{"formula": "trigonal Co2CaO6", "sg": "P-31m", "case": "+1.5% uniaxial strain parallel to [11-20]", "xc": "GGA-PBEsol", "magnetization M [μ_B/atom]": 0.4}
{"formula": "hexagonal CuSrAs", "sg": "P63/mmc", "xc": "r2SCAN+rVV10", "theoretical HOMO-LUMO gap [eV]": 0.082}
{"formula": "monoclinic GeO2N", "sg": "Pm", "xc": "r2SCAN+rVV10", "CBM effective mass [m₀]": 0.73}
{"formula": "Cs2Pd3S4", "sg": "Fmmm", "xc": "r2SCAN+rVV10", "⟨q_Bader⟩(Cs) [e]": 0.81, "⟨q_Bader⟩(Pd) [e]": 0.28, "⟨q_Bader⟩(S) [e]": -0.61}
{"formula": "trigonal Ga2Zn2CaSr", "sg": "P-3m1", "xc": "r²SCAN", "electric field gradient V_zz at Sr [×10²¹ V/m²]": -2.09, "EFG asymmetry parameter η at the Sr site": 0.00, "magnitude of C_Q(Sr) [MHz]": 15.4, "frequency of the uppermost Sr NQR line [MHz]": 2.57, "electric field gradient V_zz at Ca [×10²¹ V/m²]": 1.29, "EFG asymmetry parameter η at the Ca site": 0.00}
{"formula": "monoclinic La2B3C2", "sg": "P2/m", "xc": "r²SCAN", "theoretical bandgap energy [eV]": 0.0}
{"formula": "cubic AlRu2W", "sg": "Fm-3m", "case": "(110) surface, t_film = 6.4 Å", "xc": "BLYP", "work function Φ [eV]": 4.1}
{"formula": "tetragonal CoGe2", "sg": "I4/mcm", "xc": "r²SCAN", "remark": "the magnetic order is undecided", "highest magnetic moment on any atom [Bohr magnetons]": 0.28, "magnetization [T]": 0.00, "magnitude of the spin polarisation of the Fermi-level density of states [%]": 0.00, "energetic preference for ferromagnetism over the lowest-lying alternative ordering [meV per magnetic atom]": -1}
{"formula": "Y2NCl3", "sg": "Pbcn", "case": "O substituting for Cl (3-fold site), 1 in 12", "xc": "RS-DDH", "remark": "doubtful", "theoretical widest band gap in the vicinity of the Fermi level [eV]": 2.568}
{"formula": "tetragonal Rh2CeAs2", "sg": "P4/nmm", "xc": "r²SCAN", "magnetization [T]": 0.047, "spin polarisation P(E_F) [%]": 8}
{"formula": "triclinic Na2PdS2O8", "sg": "P-1", "xc": "r²SCAN", "electric field gradient V_zz at Na [×10²¹ V/m²]": 0.73, "EFG asymmetry parameter η at the Na site": 0.79, "magnitude of C_Q(Na) [MHz]": 1.84, "frequency of the uppermost Na NQR line [MHz]": 1.01, "electric field gradient V_zz at S [×10²¹ V/m²]": -3.04, "EFG asymmetry parameter η at the S site": 0.73}
{"formula": "Co2Ni2Cu3", "sg": "Imm2", "xc": "EAM (force field)", "shear modulus (VRH average) [GPa]": 69.53, "aggregate Young's modulus Y (VRH) [GPa]": 181.4, "Hill-averaged Poisson ratio": 0.304, "polycrystalline longitudinal sound velocity [km s⁻¹]": 5.266, "transverse acoustic velocity v_T in polycrystalline form [km s⁻¹]": 2.792, "Debye temperature from elastic constants [K]": 413.7}
{"formula": "hexagonal VLa4OSe6", "sg": "P63mc", "xc": "r2SCAN shifted to the HSE06 gap", "static index of refraction (electronic only)": 2.61, "ε_∞": 6.81, "n at 589 nm": 2.77, "birefringence in the long-wavelength limit": 0.040, "589 nm birefringence": 0.061, "Abbe number (ν_d)": 12}
{"formula": "cubic Laves phase Ni2Pu", "xc": "WC", "remark": "doubtful: the average over energy may be far from the value at the Fermi level itself, and can even change the other way", "N(E) within ~0.2 eV of E_F [states/eV per atom]": 2.279}
{"formula": "orthorhombic Sc2BaTe4", "sg": "Pnma", "case": "Sc self-interstitial (Sc_{i})", "xc": "r2SCAN+rVV10 with HSE06 band edges", "remark": "further charges may be stable", "(+3/+2) defect level above the top of the valence band [eV]": 0.32, "(+3/+2) defect level below the bottom of the conduction band [eV]": 0.72, "(+2/+1) defect level above the top of the valence band [eV]": 0.85, "(+2/+1) defect level below the bottom of the conduction band [eV]": 0.19}
{"formula": "K6TlF12", "sg": "R-3", "xc": "r²SCAN", "net spin moment with SOC [μB per formula unit]": 3.00}
{"formula": "Pd4CuIn", "sg": "C2/m", "xc": "r²SCAN", "Fermi-level DOS projected onto Pd 4d orbitals (per eV per Pd atom)": 0.30, "Fermi-level DOS projected onto Cu 3d orbitals (per eV per Cu atom)": 0.12, "Fermi-level DOS projected onto In 5s orbitals (per eV per In atom)": 0.096, "Fermi-level DOS projected onto In 5p orbitals (per eV per In atom)": 0.28}
{"formula": "monoclinic Hg3Tl2Te4", "sg": "C2/c", "xc": "r2SCAN+rVV10", "C46 [GPa]": 5.5}
{"formula": "Rb2NaAl3F12", "sg": "R-3m", "xc": "r2SCAN shifted to the HSE06 gap", "index of refraction at 589 nm for light polarized perpendicular to the c-axis": 1.38, "refractive index at 589 nm for light polarized along c": 1.37}
{"formula": "hexagonal Mg3Ca4H14", "sg": "P-62m", "xc": "r²SCAN", "remark": "without LO-TO splitting", "top zone-centre optical mode [cm-1]": 1527}
{"formula": "tetragonal SrS2", "sg": "I4/mcm", "case": "N replacing S (NS)", "xc": "r2SCAN with HSE06 band edges", "zero-phonon line for electron capture in charge state 0 [eV]": 1.30, "lattice relaxation energy for electron capture by the 0 charge state [eV]": 0.63, "average phonon energy for electron capture in charge state 0 [meV]": 45, "lower bound on the Huang–Rhys factor S for electron capture in charge state 0": 13.8, "classical activation energy for non-radiative electron capture by a centre of charge 0 [eV]": 0.18, "emission peak energy for radiative electron capture in charge state 0 [eV]": 0.67}
{"formula": "monoclinic Ge3SeS2", "sg": "P21/m", "case": "CB electrons", "xc": "r2SCAN with spin–orbit coupling", "remark": "The undoped crystal's own electrons and holes change the coefficient by 10 μV/K or more up to 10¹⁹ per cm³ at 900 K, and the second set's often at heavier doping and lower temperature too. Those values hang on the gap, and on giving electrons and holes the same relaxation time. r2SCAN usually makes a gap too narrow. HSE06 gives these bands a gap of 0.88 eV", "largest ratio of power factor to scattering time at 300 K [×10¹⁰ W/(m K² s)]": 21, "largest ratio of power factor to scattering time at 600 K [×10¹⁰ W/(m K² s)]": 56}
{"formula": "orthorhombic In2Ba3P4", "sg": "Pnnm", "xc": "HSE", "theoretical bandgap energy [eV]": 1.2}
{"formula": "orthorhombic ZnRb2O2", "sg": "Ibam", "xc": "r²SCAN", "energy separation between the two highest valence bands [eV]": 0.06}